Simulation summary

Compound	Space group	Functional	Calculated lowest direct bandgap [eV]	Calculated band gap with SOC [eV]	Calculated E$_{g}$^dir (with SOC) [eV]
tetragonal Cs$_{2}$NaSnOF$_{5}$	I4mm, no. 107	HSE06 hybrid DFT	4.62	4.62	4.62
orthorhombic MgHgS$_{2}$	Pna2$_{1}$, no. 33	HSE06 hybrid DFT	2.36	2.35	2.35